DFT results

We ran DFT (r2SCAN) on Co2NiAl4 (R-3m) and found that its unscreened plasma energy of free electrons is 4.31 eV, its least unscreened plasma energy over polarisations is 2.36 eV, its lowest plasmon is 18.26 eV, its plasmonic quality −ε1/ε2 at 633 nm is 0.38, its sunlight absorbed by an opaque piece is 42 % and its daylight through a 10 nm film is 35 %. We ran DFT (r2SCAN) on CrFeNi (I4mm) and found that its unscreened plasma energy of free electrons is 2.13 eV, its least unscreened plasma energy over polarisations is 1.83 eV, its lowest plasmon is 13.08 eV, its plasmonic quality −ε1/ε2 at 633 nm is 0.02, its sunlight absorbed by an opaque piece is 39 % and its daylight through a 10 nm film is 15 %. When YCo2 (P6/mmm) is calculated with DFT (r2SCAN), the unscreened plasma energy of free electrons is 2.52 eV, the least unscreened plasma energy over polarisations is 1.17 eV, the lowest plasmon is 13.40 eV, the sunlight absorbed by an opaque piece is 44 %, the daylight through a 10 nm film is 15 % and the width of hyperbolic range is 0.00 eV. We ran DFT (r2SCAN) on Sr2Pt3Ga4Sn (P-4m2) and found that its unscreened plasma energy of free electrons is 4.76 eV, its least unscreened plasma energy over polarisations is 2.68 eV, its lowest plasmon is 13.10 eV, its plasmonic quality −ε1/ε2 at 633 nm is 0.37, its sunlight absorbed by an opaque piece is 36 % and its daylight through a 10 nm film is 27 %. When CoRh4Zn2Ge (P4/mmm) is calculated with DFT (r2SCAN), the unscreened plasma energy of free electrons is 4.00 eV, the least unscreened plasma energy over polarisations is 3.87 eV, the lowest plasmon is 19.25 eV, the sunlight absorbed by an opaque piece is 43 %, the daylight through a 10 nm film is 19 % and the width of hyperbolic range is 0.00 eV. When Ba6Bi2NF (Fm-3m) is calculated with r2SCAN+rVV10, the unscreened plasma energy of free electrons is 3.32 eV, the lowest plasmon is 1.46 eV, the width of clear window above plasmon is 0.00 eV, the sunlight absorbed by an opaque piece is 61 %, the daylight through a 10 nm film is 61 % and the mean interband ε2 from 800 to 2500 nm is 8.2. We ran DFT (r2SCAN) on Sr3Ga3Al2 (Cmcm) and found that its unscreened plasma energy of free electrons is 2.58 eV, its least unscreened plasma energy over polarisations is 1.67 eV, its lowest plasmon is 12.06 eV, its sunlight absorbed by an opaque piece is 45 %, its daylight through a 10 nm film is 19 % and its width of hyperbolic range is 0.00 eV. We ran DFT (r2SCAN) on BaLaAu2Zn2 (P-3m1) and found that its unscreened plasma energy of free electrons is 4.17 eV, its least unscreened plasma energy over polarisations is 2.71 eV, its lowest plasmon is 10.58 eV, its plasmonic quality −ε1/ε2 at 633 nm is 1.3, its sunlight absorbed by an opaque piece is 32 % and its daylight through a 10 nm film is 44 %. We ran DFT (r2SCAN) on Ti6GeSi2 (P-62m) and found that its unscreened plasma energy of free electrons is 2.71 eV, its least unscreened plasma energy over polarisations is 1.68 eV, its lowest plasmon is 18.11 eV, its plasmonic quality −ε1/ε2 at 633 nm is 0.34, its sunlight absorbed by an opaque piece is 45 % and its daylight through a 10 nm film is 33 %. We ran DFT (r2SCAN) on Ca2AgGe (P4/mmm) and found that its unscreened plasma energy of free electrons is 5.22 eV, its least unscreened plasma energy over polarisations is 2.58 eV, its lowest plasmon is 11.40 eV, its plasmonic quality −ε1/ε2 at 633 nm is 0.36, its sunlight absorbed by an opaque piece is 31 % and its daylight through a 10 nm film is 36 %. When Zr4SiC2 (Cmcm) is calculated with DFT (r2SCAN), the unscreened plasma energy of free electrons is 3.19 eV, the least unscreened plasma energy over polarisations is 2.67 eV, the lowest plasmon is 18.76 eV, the sunlight absorbed by an opaque piece is 51 %, the daylight through a 10 nm film is 29 % and the width of hyperbolic range is 0.00 eV. We ran DFT (r2SCAN) on LaZn3Ga (I4mm) and found that its unscreened plasma energy of free electrons is 5.38 eV, its least unscreened plasma energy over polarisations is 5.30 eV, its lowest plasmon is 12.99 eV, its sunlight absorbed by an opaque piece is 40 %, its daylight through a 10 nm film is 22 % and its width of hyperbolic range is 0.00 eV. We ran DFT (r2SCAN) on NbV4Fe5 (P4/mmm) and found that its unscreened plasma energy of free electrons is 4.31 eV, its least unscreened plasma energy over polarisations is 2.98 eV, its lowest plasmon is 16.58 eV, its sunlight absorbed by an opaque piece is 40 %, its daylight through a 10 nm film is 24 % and its width of hyperbolic range is 0.00 eV. When Y4Sn2N (I4/mmm) is calculated with DFT (r2SCAN), the unscreened plasma energy of free electrons is 2.31 eV, the least unscreened plasma energy over polarisations is 2.13 eV, the lowest plasmon is 8.63 eV, the sunlight absorbed by an opaque piece is 57 %, the daylight through a 10 nm film is 32 % and the width of hyperbolic range is 0.00 eV. When BiPd6O8 (Fm-3m) is calculated with DFT (r2SCAN), the unscreened plasma energy of free electrons is 1.21 eV, the interband onset is 1.19 eV, the sunlight absorbed by an opaque piece is 69 %, the daylight through a 10 nm film is 49 % and the mean interband ε2 from 800 to 2500 nm is 1.7. We ran DFT (r2SCAN) on colusite Cu13Ge3WS16 and found that its unscreened plasma energy of free electrons is 1.38 eV, its lowest plasmon is 19.45 eV, its sunlight absorbed by an opaque piece is 70 %, its daylight through a 10 nm film is 44 % and its mean interband ε2 from 800 to 2500 nm is 1.6.